Computed values

InSn4Te5 in Immm
functional: r²SCAN+rVV10
n(Te 5s) per atom summed over filled states: 1.8
occupied Te 5s band center relative to the Fermi level: -11.53 eV
n(Te 5p) per atom summed over filled states: 4.3
occupied Te 5p band center relative to the Fermi level: -3.07 eV

La2Ir4AuAs3 in P-4m2
functional: r²SCAN
n(La 5d) per atom summed over filled states: 2.2
occupied La 5d band center relative to the Fermi level: -3.16 eV
n(La 4f) per atom summed over filled states: 0.2
occupied La 4f band center relative to the Fermi level: -2.07 eV
n(Ir 5d) per atom summed over filled states: 8.0
occupied Ir 5d band center relative to the Fermi level: -3.14 eV

BiScO4 in Cmmm
functional: r²SCAN
n(O 2p) per atom summed over filled states: 5.0
band center ε_2p − E_VBM of occupied O states: -2.13 eV

BiInO3 in Pcca
functional: r²SCAN
n(In 5p) per atom summed over filled states: 0.8
band center ε_5p − E_VBM of occupied In states: -3.25 eV
n(O 2p) per atom summed over filled states: 5.0
band center ε_2p − E_VBM of occupied O states: -2.50 eV

Ti2Fe2CoIrAl2 in P-4m2
functional: r²SCAN
n(Ti 3d) per atom summed over filled states: 2.9
band center ε_3d − E_VBM of occupied Ti states: -2.55 eV
n(Fe 3d) per atom summed over filled states: 7.1
band center ε_3d − E_VBM of occupied Fe states: -1.53 eV
n(Co 3d) per atom summed over filled states: 7.9
band center ε_3d − E_VBM of occupied Co states: -2.13 eV

ordered LaGe1.5Si0.5 in Imm2
functional: r²SCAN
n(Ge 4p) per atom summed over filled states: 2.7
occupied Ge 4p band center relative to the Fermi level: -3.40 eV
n(Si 3p) per atom summed over filled states: 2.7
occupied Si 3p band center relative to the Fermi level: -3.56 eV

Bi4TaO8Cl in P4/mmm
functional: r²SCAN
n(O 2p) per atom summed over filled states: 5.0
band center ε_2p − E_VBM of occupied O states: -2.74 eV
n(Cl 3p) per atom summed over filled states: 5.6
band center ε_3p − E_VBM of occupied Cl states: -2.67 eV

La2NTe in P4/nmm
functional: r²SCAN+rVV10
n(La 5d) per atom summed over filled states: 1.7
occupied La 5d band center relative to the Fermi level: -3.11 eV
n(La 4f) per atom summed over filled states: 0.2
occupied La 4f band center relative to the Fermi level: -2.90 eV
n(N 2p) per atom summed over filled states: 3.8
occupied N 2p band center relative to the Fermi level: -3.35 eV

La4RhIrTe2 in P2/m
functional: r²SCAN+rVV10
n(La 5d) per atom summed over filled states: 2.0
occupied La 5d band center relative to the Fermi level: -2.63 eV
n(La 4f) per atom summed over filled states: 0.2
occupied La 4f band center relative to the Fermi level: -2.14 eV
n(Rh 4d) per atom summed over filled states: 8.4
occupied Rh 4d band center relative to the Fermi level: -2.31 eV

AgIn5 in Cmmm
functional: r²SCAN
n(Ag 4d) per atom summed over filled states: 9.8
occupied Ag 4d band center relative to the Fermi level: -4.90 eV
n(In 5s) per atom summed over filled states: 1.3
occupied In 5s band center relative to the Fermi level: -4.68 eV
n(In 5p) per atom summed over filled states: 1.8
occupied In 5p band center relative to the Fermi level: -3.66 eV

Tl2PbOsO6 in R-3
functional: r²SCAN
n(Pb 6p) per atom summed over filled states: 0.9
band center ε_6p − E_VBM of occupied Pb states: -4.45 eV
n(Os 5d) per atom summed over filled states: 4.7
band center ε_5d − E_VBM of occupied Os states: -6.12 eV
n(O 2p) per atom summed over filled states: 4.8
band center ε_2p − E_VBM of occupied O states: -3.26 eV

Ti4CoPd3 in P4/mmm
functional: r²SCAN
n(Ti 3d) per atom summed over filled states: 2.9
occupied Ti 3d band center relative to the Fermi level: -1.99 eV
n(Co 3d) per atom summed over filled states: 7.8
occupied Co 3d band center relative to the Fermi level: -2.69 eV
n(Pd 4d) per atom summed over filled states: 9.2
occupied Pd 4d band center relative to the Fermi level: -3.88 eV

RuIr5 in P4/mmm
functional: r²SCAN
n(Ru 4d) per atom summed over filled states: 7.1
occupied Ru 4d band center relative to the Fermi level: -3.34 eV
n(Ir 5d) per atom summed over filled states: 7.8
occupied Ir 5d band center relative to the Fermi level: -3.97 eV

CsKThF6 in P-31c
functional: r²SCAN
n(Cs 5p) per atom summed over filled states: 6.0
band center ε_5p − E_VBM of occupied Cs states: -4.13 eV
n(K 3p) per atom summed over filled states: 6.0
band center ε_3p − E_VBM of occupied K states: -9.28 eV
n(Th 6d) per atom summed over filled states: 1.1
band center ε_6d − E_VBM of occupied Th states: -1.59 eV

C2H10ClFeN6O3S2 in P-1
functional: r²SCAN+rVV10
n(Cl 3p) per atom summed over filled states: 5.6
band center ε_3p − E_VBM of occupied Cl states: -2.11 eV

La2Zn3InGa4 in P-4m2
functional: r²SCAN
n(In 5s) per atom summed over filled states: 1.0
occupied In 5s band center relative to the Fermi level: -6.61 eV
n(In 5p) per atom summed over filled states: 2.2
occupied In 5p band center relative to the Fermi level: -3.80 eV
n(Ga 4s) per atom summed over filled states: 1.2
occupied Ga 4s band center relative to the Fermi level: -6.55 eV